Computed values

Crystal  Symmetry  Theory  Magnetic moment [μB/formula unit]
In3AgP2Te2  No. 115  r²SCAN+rVV10  0.00